r2SCAN meta-GGA gives tetragonal MnFe3Al4 (space group P4/mmm, #123) a net magnetic moment μ of 0.07 μ_B/atom.

PBEsol+SOC predicts that Hf2Mn3Ge (space group P63/mmc) has a net magnetic moment μ of 0.18 μ_B/atom.